cubic Laves phase ScCo2
functional: PBEsol
net magnetic moment: 0.00 μB per atom

VFeRhPd (P4mm, No. 99)
functional: r²SCAN
net magnetic moment: 0.00 μB per atom